## Cu2PO4F (C2/c), at 300 K
DFT (r2SCAN) results
lattice thermal conductivity within one 100 nm grain (a): 1.4 W/(m K)
lattice thermal conductivity within one 100 nm grain (b): 1.5 W/(m K)
lattice thermal conductivity within one 100 nm grain (c): 1.3 W/(m K)